At the PBEsol+DMFT level, Co2Ni4In2BC [I4/mmm, tetragonal] (lattice fixed to that of Ir2Ni4In2BC) shows an electronic heat capacity coefficient γ of 62.07 mJ/(mol K²).

According to PBEsol+DMFT, Zr8Co2N [C2/m] (-2.4% uniaxial strain along [010]) has an electronic heat capacity coefficient γ of 26.63 mJ/(mol K²).

According to PBEsol+DMFT, SrCaNb2O6 [Pmn21] has an electronic heat capacity coefficient γ of 12.23 mJ/(mol K²).

According to PBEsol+DMFT, CdTa2Mo [P4/mmm, tetragonal] has an electronic heat capacity coefficient γ of 3.352 mJ/(mol K²).

According to PBEsol+DMFT, HfPdHg2 [P4/mmm, tetragonal] has an electronic heat capacity coefficient γ of 7.360 mJ/(mol K²).

At the PBEsol+DMFT level, WVS3Se [P3m1, trigonal] shows an electronic heat capacity coefficient γ of 12.498 mJ/(mol K²).

At the PBEsol+DMFT level, Pd9Ni2Au [P4/mmm, tetragonal] (at a pressure of 6 GPa) shows an electronic heat capacity coefficient γ of 50.03 mJ/(mol K²).

At the PBEsol+DMFT level, WV2S2Se4 [P3m1, trigonal] (strained +3% in shear between [11-20] and [1-100]) shows an electronic heat capacity coefficient γ of 27.756 mJ/(mol K²).

At the PBEsol+DMFT level, YRuSi [P4/nmm, tetragonal] shows an electronic heat capacity coefficient γ of 4.539 mJ/(mol K²).

At the PBEsol+DMFT level, SrCa3Rh6Mg2 [R3m, rhombohedral] shows an electronic heat capacity coefficient γ of 17.09 mJ/(mol K²).

According to PBEsol+DMFT, BeNi2Si [P4/mmm, tetragonal] has an electronic heat capacity coefficient γ of 3.944 mJ/(mol K²).

At the PBEsol+DMFT level, Sc2TiB6(10-10) [P6/mmm, hexagonal] (4.6 Å thick layer) shows an electronic heat capacity coefficient γ of 7.173 mJ/(mol K²).

At the PBEsol+DMFT level, ZrTiVN3 [P3m1, trigonal] (biaxially strained by -4.5% in the (11-20) plane, cell otherwise fixed) shows an electronic heat capacity coefficient γ of 10.782 mJ/(mol K²).

According to PBEsol+DMFT, V2TiSi2C5 [P3m1, trigonal] ((0001) in-plane biaxial strain of +0.5%) has an electronic heat capacity coefficient γ of 12.73 mJ/(mol K²).

According to PBEsol+DMFT, Ta2NiIrPt2Zn2 [C222] has an electronic heat capacity coefficient γ of 18.456 mJ/(mol K²).

According to PBEsol+DMFT, ZrTaTi2V2Ru2 [P-4m2, tetragonal] has an electronic heat capacity coefficient γ of 67.984 mJ/(mol K²).

According to PBEsol+DMFT, TaCrFe2Ir12 [Pmm2] (remark: not the ground state) has an electronic heat capacity coefficient γ of 90.40 mJ/(mol K²).

At the PBEsol+DMFT level, Sc6RuTe2 [P-62m, hexagonal] (uniaxially strained by -2.25% along [1-100], zero transverse strain) shows an electronic heat capacity coefficient γ of 25.713 mJ/(mol K²).

According to PBEsol+DMFT, TaNbRu2Co2Al2 [P-4m2, tetragonal] (superlattice with 2/2 periodicity) has an electronic heat capacity coefficient γ of 35.560 mJ/(mol K²).

According to PBEsol+DMFT, Ti2WB2 [P4/mbm, tetragonal] has an electronic heat capacity coefficient γ of 5.605 mJ/(mol K²).

According to PBEsol+DMFT, Co3CuMg2 [P3m1, trigonal] (at a pressure of 4.5 GPa) has an electronic heat capacity coefficient γ of 56.634 mJ/(mol K²).

According to PBEsol+DMFT, Co5Al2 [R-3m, rhombohedral] has an electronic heat capacity coefficient γ of 151.97 mJ/(mol K²).

According to PBEsol+DMFT, Ir2PtNiSi4 [Amm2, orthorhombic] has an electronic heat capacity coefficient γ of 5.904 mJ/(mol K²).

At the PBEsol+DMFT level, MgNi2AsP [Fmm2, orthorhombic] shows an electronic heat capacity coefficient γ of 5.330 mJ/(mol K²).

At the PBEsol+DMFT level, ScNi4Cu [F-43m, cubic] shows an electronic heat capacity coefficient γ of 30.468 mJ/(mol K²).

According to PBEsol+DMFT, VFeRhPt [Pmmm] (at 12 GPa) has an electronic heat capacity coefficient γ of 15.128 mJ/(mol K²).

At the PBEsol+DMFT level, PtPd2Si4 [R-3m, rhombohedral] (at a pressure of 3 GPa) shows an electronic heat capacity coefficient γ of 5.411 mJ/(mol K²).

At the PBEsol+DMFT level, Ta2Mn3Al [Cmmm] (-2.4% biaxial strain in the (001) plane) shows an electronic heat capacity coefficient γ of 33.012 mJ/(mol K²).

According to PBEsol+DMFT, Mn3Cu [Pmmn, orthorhombic] (under uniaxial strain of -0.75% in the [001] direction) has an electronic heat capacity coefficient γ of 24.964 mJ/(mol K²).

According to PBEsol+DMFT, Co2Cu2Al3 [I4mm, tetragonal] has an electronic heat capacity coefficient γ of 14.784 mJ/(mol K²).

At the PBEsol+DMFT level, Mo2IrCo5 [Amm2, orthorhombic] (strained +1.5% in shear between [010] and [100]) shows an electronic heat capacity coefficient γ of 36.224 mJ/(mol K²).

At the PBEsol+DMFT level, Ca2VO4 [I4/mmm, tetragonal] (lattice fixed to that of Sr2VO4) shows an electronic heat capacity coefficient γ of 34.664 mJ/(mol K²).